- tetragonal SnSc$_{2}$Te$_{5}$ [I4/mmm, #139]: r2SCAN+rVV10 crystal density 6.03 g/cm3, energy relative to competing phases 226 meV per atom, energy of cohesion 3.80 eV atom⁻¹, total DOS at the Fermi energy 0.49 per eV per atom
- orthorhombic SiSeBr$_{2}$ [Pna2$_{1}$, #33]: DFT (r2SCAN) crystal density 3.31 g/cm3, energy relative to competing phases 8 meV per atom, energy of cohesion 3.23 eV atom⁻¹